Computed values

formula  space group  case  theory  remark  result
RuNaH2Cl8  C2/m  -  r2SCAN+rVV10  -  C11 18.5 GPa; C12 10.4 GPa; C13 6.8 GPa; C22 14.8 GPa; C23 6.0 GPa; C33 32.8 GPa
intermetallic HfV2Co  P4/nmm  -  DFT-r2SCAN  -  atomic volume 14.9 Å3/atom
intermetallic KNaCd2Bi2  P4mm  -  DFT-r2SCAN  -  atomic volume 31.9 Å3/atom
Cu2MnO5 (copper manganese oxide)  P-1  -  r2SCAN+U  -  K0 80 GPa
SrTi4(PO4)6  R-3  holes  HSE06+SOC  The holes are so heavy that they may hop rather than move in bands, which the calculation assumes  highest power factor normalised by the relaxation time at room temperature 5.2 ×10¹⁰ W/(m K² s); highest power factor normalised by the relaxation time at 600 K 4.5 ×10¹⁰ W/(m K² s); highest power factor normalised by the relaxation time at 900 K 4.5 ×10¹⁰ W/(m K² s)
cubic BN  -  O atom occupying a N lattice site complexed with a N monovacancy (ON–VN)  DFT-r2SCAN  O_N–v_N can rearrange into a lower defect; v_N can rearrange into a lower defect  pairing energy for O_N^+1 + V_N^+1 -> (O_N–V_N)^+2 (> 0 is attractive) -0.72 eV; pairing energy for O_N^+1 + V_N^-1 -> (O_N–V_N)^0 (> 0 is attractive) 2.49 eV
AcNi3Cu2  P6/mmm  -  DFT-r2SCAN  -  electronic DOS at the Fermi energy 0.55 per eV per atom
Re2Tl3OCl10  I4/mmm  -  r2SCAN+rVV10  -  average Bader charge of Tl 0.81 e; average Bader charge of Re 2.04 e; average Bader charge of O -0.92 e; average Bader charge of Cl -0.56 e